Computed values

| compound | symmetry | functional | solar absorptivity of a planar surface [%] | Q_LSP (−ε′/ε″) at 555 nm | 555 nm reflectivity [%] | visible light transmittance of a film 10 nm thick [%] | reflectance difference between polarizations at 555 nm [points] | ratio of the second-largest to the largest principal plasma energy |
|---|---|---|---|---|---|---|---|---|
| calcium aluminum boride CaAlB4 | Cmmm | r2SCAN | 55 | 0.00 | 34 | 46 | 12 | 0.55 |